Within r2SCAN+rVV10, amorphous Si25.6Ba12.1Mg5.6O32.3N24.4 (remark: a learned potential made the glass) is found to have a specific heat capacity in the harmonic approximation at 500 K of 0.610 J/(g K) and a specific heat capacity in the harmonic approximation at 600 K of 0.642 J/(g K).
Within r2SCAN+rVV10, triclinic Nb2F13 in P-1, No. 2 is found to have an elastic modulus c11 of 24.7 GPa, an elastic modulus c12 of 9.4 GPa, an elastic modulus c13 of 4.6 GPa, an elastic modulus c22 of 26.7 GPa, an elastic modulus c23 of 8.6 GPa and an elastic modulus c33 of 28.6 GPa.